First-principles data

| Crystal | Functional | Remark | Refractive index n at λ = 1550 nm |
|---|---|---|---|
| Sb₄₆Te₂₁S₁₉Sn₁₄ glass | r²SCAN with HSE06's shift | a learned potential made the glass | 5.113 |
| Ge₄₅Se₃₇Sb₁₈ glass | r²SCAN with HSE06's shift | a learned potential made the glass | 4.286 |